{"formula": "delafossite CuRhO2", "sg": "R-3m", "case": "element: Cu", "xc": "PBEsol, harmonic", "1D u_rms (Cu, 298 K, PBEsol) [Å]": 0.112}